DFT results

When O9Sr3Ti2Zr [No. 164] is calculated with r2SCAN, the stiffness matrix element C11 is 323 GPa, the stiffness matrix element C12 is 106 GPa, the stiffness matrix element C13 is 112 GPa, the stiffness matrix element C33 is 305 GPa, the stiffness matrix element C44 is 118 GPa and the stiffness matrix element C14 is -9.4 GPa. When MnRh5Se8 [No. 216] is calculated with r2SCAN, the stiffness matrix element C11 is 138 GPa, the stiffness matrix element C12 is 71.3 GPa and the stiffness matrix element C44 is 35.1 GPa. We ran r2SCAN+rVV10 on S6TaZr2 [No. 12] and found that its stiffness matrix element C44 is 45.5 GPa, its stiffness matrix element C55 is 32.3 GPa, its stiffness matrix element C66 is 25.7 GPa, its stiffness matrix element C15 is 6.2 GPa, its stiffness matrix element C25 is 10.4 GPa and its stiffness matrix element C35 is 38.7 GPa. We ran r2SCAN on LaRhPdSn [P-3m1] and found that its stiffness matrix element C11 is 148 GPa, its stiffness matrix element C12 is 80.6 GPa, its stiffness matrix element C13 is 53.1 GPa, its stiffness matrix element C33 is 102 GPa, its stiffness matrix element C44 is 27.9 GPa and its stiffness matrix element C14 is -2.8 GPa. We ran r2SCAN on Mg2PtGaO6 [R3] and found that its stiffness matrix element C11 is 312 GPa, its stiffness matrix element C12 is 144 GPa, its stiffness matrix element C13 is 132 GPa, its stiffness matrix element C33 is 280 GPa, its stiffness matrix element C44 is 86.1 GPa and its stiffness matrix element C14 is 10.3 GPa. We ran r2SCAN on AuInLaZn [No. 216] and found that its stiffness matrix element C11 is 105 GPa, its stiffness matrix element C12 is 59.9 GPa and its stiffness matrix element C44 is 22.4 GPa. When F6Na2U [No. 71] is calculated with r2SCAN+U, the stiffness matrix element C11 is 135 GPa, the stiffness matrix element C12 is 15.0 GPa, the stiffness matrix element C13 is 42.8 GPa, the stiffness matrix element C22 is 95.7 GPa, the stiffness matrix element C23 is 23.2 GPa and the stiffness matrix element C33 is 81.4 GPa. When AlC2GeV4 [No. 187] is calculated with r2SCAN, the stiffness matrix element C11 is 339 GPa, the stiffness matrix element C12 is 94.4 GPa, the stiffness matrix element C13 is 135 GPa, the stiffness matrix element C33 is 329 GPa and the stiffness matrix element C44 is 162 GPa. We ran r2SCAN+rVV10 on Sr2ZnBiP [P21/m] and found that its stiffness matrix element C44 is 26.6 GPa, its stiffness matrix element C55 is 13.4 GPa, its stiffness matrix element C66 is 23.4 GPa, its stiffness matrix element C15 is 7.1 GPa, its stiffness matrix element C25 is -1.1 GPa and its stiffness matrix element C35 is 0.7 GPa. We ran r2SCAN+rVV10 on C2H5Cl [No. 14] and found that its stiffness matrix element C46 is 1.5 GPa. We ran r2SCAN on Al4AuRh5 [No. 123] and found that its stiffness matrix element C11 is 330 GPa, its stiffness matrix element C12 is 142 GPa, its stiffness matrix element C13 is 151 GPa, its stiffness matrix element C33 is 310 GPa, its stiffness matrix element C44 is 110 GPa and its stiffness matrix element C66 is 106 GPa. When AuMg8Zn2 [No. 71] is calculated with r2SCAN, the stiffness matrix element C44 is 46.5 GPa, the stiffness matrix element C55 is 23.2 GPa and the stiffness matrix element C66 is 51.7 GPa. When Be2N2Sr [No. 140] is calculated with r2SCAN, the stiffness matrix element C11 is 286 GPa, the stiffness matrix element C12 is 163 GPa, the stiffness matrix element C13 is 29.3 GPa, the stiffness matrix element C33 is 135 GPa, the stiffness matrix element C44 is 47.5 GPa and the stiffness matrix element C66 is 171 GPa. When C8H16Cu4I4S4 [No. 85] is calculated with r2SCAN+rVV10, the stiffness matrix element C11 is 27.2 GPa, the stiffness matrix element C12 is 11.5 GPa, the stiffness matrix element C13 is 6.7 GPa, the stiffness matrix element C33 is 28.5 GPa, the stiffness matrix element C44 is 6.7 GPa and the stiffness matrix element C66 is 17.5 GPa. We ran r2SCAN+U on CaFe4O6 [No. 63] and found that its stiffness matrix element C44 is 49.0 GPa, its stiffness matrix element C55 is 74.5 GPa and its stiffness matrix element C66 is 88.0 GPa. We ran r2SCAN on Cu3Er2S5Tl [No. 63] and found that its stiffness matrix element C44 is 27.2 GPa, its stiffness matrix element C55 is 31.2 GPa and its stiffness matrix element C66 is 33.5 GPa. We ran r2SCAN on IrNb2Ni2 [No. 127] and found that its stiffness matrix element C11 is 422 GPa, its stiffness matrix element C12 is 168 GPa, its stiffness matrix element C13 is 185 GPa, its stiffness matrix element C33 is 360 GPa, its stiffness matrix element C44 is 117 GPa and its stiffness matrix element C66 is 138 GPa. When Al11Mg17Pt [No. 8] is calculated with r2SCAN, the stiffness matrix element C11 is 108 GPa, the stiffness matrix element C12 is 30.8 GPa, the stiffness matrix element C13 is 36.4 GPa, the stiffness matrix element C22 is 90.2 GPa, the stiffness matrix element C23 is 52.5 GPa and the stiffness matrix element C33 is 84.8 GPa. We ran r2SCAN on Nb2Se [No. 12] and found that its stiffness matrix element C46 is -4.9 GPa. When O6P2V [No. 15] is calculated with r2SCAN+U, the stiffness matrix element C44 is 49.2 GPa, the stiffness matrix element C55 is 44.9 GPa, the stiffness matrix element C66 is 85.7 GPa, the stiffness matrix element C15 is 1.5 GPa, the stiffness matrix element C25 is -9.0 GPa and the stiffness matrix element C35 is -23.0 GPa. When CGeTiV [No. 187] is calculated with r2SCAN, the stiffness matrix element C11 is 284 GPa, the stiffness matrix element C12 is 98.6 GPa, the stiffness matrix element C13 is 131 GPa, the stiffness matrix element C33 is 302 GPa and the stiffness matrix element C44 is 150 GPa. When Li8NbO6 [No. 2] is calculated with r2SCAN, the stiffness matrix element C11 is 196 GPa, the stiffness matrix element C12 is 66.8 GPa, the stiffness matrix element C13 is 54.6 GPa, the stiffness matrix element C22 is 182 GPa, the stiffness matrix element C23 is 65.7 GPa and the stiffness matrix element C33 is 195 GPa. When ZnZr2 [No. 140] is calculated with r2SCAN, the stiffness matrix element C11 is 177 GPa, the stiffness matrix element C12 is 56.5 GPa, the stiffness matrix element C13 is 80.4 GPa, the stiffness matrix element C33 is 156 GPa, the stiffness matrix element C44 is 13.9 GPa and the stiffness matrix element C66 is 61.5 GPa. When AuBaLaSi3 [No. 69] is calculated with r2SCAN, the stiffness matrix element C11 is 166 GPa, the stiffness matrix element C12 is 41.6 GPa, the stiffness matrix element C13 is 45.9 GPa, the stiffness matrix element C22 is 109 GPa, the stiffness matrix element C23 is 43.3 GPa and the stiffness matrix element C33 is 156 GPa. When Fe3MnS4 [No. 215] is calculated with r2SCAN, the stiffness matrix element C11 is 73.6 GPa, the stiffness matrix element C12 is 18.2 GPa and the stiffness matrix element C44 is 18.8 GPa. When KP2PuS7 [No. 14] is calculated with r2SCAN, the stiffness matrix element C11 is 34.2 GPa, the stiffness matrix element C12 is 14.0 GPa, the stiffness matrix element C13 is 11.4 GPa, the stiffness matrix element C22 is 34.4 GPa, the stiffness matrix element C23 is 15.7 GPa and the stiffness matrix element C33 is 64.9 GPa. We ran r2SCAN on O3Pd2 [No. 65] and found that its stiffness matrix element C11 is 269 GPa, its stiffness matrix element C12 is 152 GPa, its stiffness matrix element C13 is 122 GPa, its stiffness matrix element C22 is 344 GPa, its stiffness matrix element C23 is 159 GPa and its stiffness matrix element C33 is 307 GPa. When FeGa2Ir4Mg [No. 123] is calculated with r2SCAN, the stiffness matrix element C11 is 395 GPa, the stiffness matrix element C12 is 135 GPa, the stiffness matrix element C13 is 168 GPa, the stiffness matrix element C33 is 349 GPa, the stiffness matrix element C44 is 131 GPa and the stiffness matrix element C66 is 89.3 GPa. We ran r2SCAN on Ag7Al3Ca2 [No. 10] and found that its stiffness matrix element C11 is 114 GPa, its stiffness matrix element C12 is 57.1 GPa, its stiffness matrix element C13 is 49.9 GPa, its stiffness matrix element C22 is 155 GPa, its stiffness matrix element C23 is 54.8 GPa and its stiffness matrix element C33 is 120 GPa. When BaCaLa2Te4 [No. 10] is calculated with r2SCAN+rVV10, the stiffness matrix element C44 is 40.3 GPa, the stiffness matrix element C55 is 40.5 GPa, the stiffness matrix element C66 is 27.5 GPa, the stiffness matrix element C15 is -19.0 GPa, the stiffness matrix element C25 is 19.2 GPa and the stiffness matrix element C35 is 0.6 GPa. When CoMoNbTi [No. 216] is calculated with r2SCAN, the stiffness matrix element C11 is 335 GPa, the stiffness matrix element C12 is 112 GPa and the stiffness matrix element C44 is 76.8 GPa. When Ga2Mg2Pd [No. 12] is calculated with r2SCAN, the stiffness matrix element C44 is 30.2 GPa, the stiffness matrix element C55 is 26.0 GPa, the stiffness matrix element C66 is 24.4 GPa, the stiffness matrix element C15 is 2.1 GPa, the stiffness matrix element C25 is 4.1 GPa and the stiffness matrix element C35 is 10.3 GPa.